{"compound": "RbH", "space_group": "R3m", "method": "BLYP", "unit-cell volume (hexagonal axes) [Å³]": 346.8, "number of formula units Z": 6, "volume per atom [Å³]": 28.90}
{"compound": "CsCl-type InRh", "space_group": "Pm3̄m", "method": "vdW-DF-C09", "unit-cell volume [Å³]": 32.92, "number of formula units Z": 1, "volume per atom [Å³]": 16.46}